amorphous InGaZnO4, As on Ga's site / HSE06 (remark: this method missed its lab check; a learned potential made the glass) / 1σ site-to-site variation in the vertical trap level above EV, charge state change +1 to +2: 0.40 eV / 1σ site-to-site variation in the vertical trap level above EV, charge state change 0 to +1: 0.11 eV